- Ti2PtS4Se2 (P-3m1): rev-vdW-DF2 volume of the conventional unit cell 179.2 Å³, number of formula units Z 1, volume per atom 19.91 Å³
- LiHS (Pmc21): PBE volume of the conventional unit cell (12 atoms) 192.1 Å³
- KSc(SO4)2 (C2/m): r2SCAN volume of the conventional unit cell (Z = 2) 355.2 Å³, volume per atom 14.80 Å³
- InSi2PO8 (I-4m2): PBEsol volume of the conventional unit cell 232.5 Å³, number of atoms in the cell 24